Computed values

TlBiSe2 (R-3m) | PET-MAD-S 1.6 (machine-learned potential) | conventional cell volume (hexagonal axes) 361.7 Å³ | number of formula units Z 3 | volume per atom 30.14 Å³
GaAl3O6 (R3, no. 146) | r2SCAN | volume of the unit cell (hexagonal axes) 263.1 Å³ | number of formula units Z 3